Simulation summary

Within HSE06, Y2Mg4Ca3(0001) [P-3m1] (10.2 Å thick film) is found to have a computed band gap of 0.00 eV.

Within r2SCAN, Cr8MgCu3Se16 [R3m] is found to have a computed band gap of 0.00 eV.